Simulation summary

When KHg2 [Imma] is calculated with PBE, the unit cell volume (12 atoms) is 413.3 Å³ and the volume per atom is 34.44 Å³.

We ran PET-OMAD-S (machine-learned potential) on YSc2InN4 [Cm] and found that its unit cell volume (32 atoms) is 393.7 Å³.

When AlAs is calculated with PW91, the unit cell volume is 191.0 Å³, the number of atoms in the cell is 8 and the volume per atom is 23.88 Å³.

We ran PET-OMat-S (machine-learned potential) on CdMnO3 [I4/mcm] and found that its unit cell volume (Z = 4) is 217.5 Å³ and its volume per atom is 10.87 Å³.

We ran SevenNet-0 (machine-learned potential) on FePt2Ni [P4/mmm] and found that its unit cell volume is 54.27 Å³, its number of atoms in the cell is 4 and its volume per atom is 13.57 Å³.

We ran PBEsol on Nb2CS MAX phase [P63/mmc] and found that its unit cell volume (Z = 2) is 107.0 Å³.

When BaSrCdMoO6 [F-43m] is calculated with r²SCAN, the unit cell volume (40 atoms) is 568.0 Å³.

We ran r²SCAN on LuHf2TaO8 [C2] and found that its unit cell volume is 275.5 Å³ and its number of atoms in the cell is 24.

We ran PBE0 on In4GeSb2Se [I-42m] and found that its unit cell volume is 515.5 Å³ and its number of atoms in the cell is 16.

When Rb2KCl3 [Immm] is calculated with r2SCAN+rVV10, the unit cell volume (Z = 2) is 402.0 Å³.

We ran rev-vdW-DF2 on YGaO3 [P4mm] and found that its unit cell volume (Z = 1) is 62.54 Å³ and its volume per atom is 12.51 Å³.

When ordered In0.2Al0.8Sb [Cm] is calculated with r²SCAN, the unit cell volume is 611.3 Å³ and the number of atoms in the cell is 20.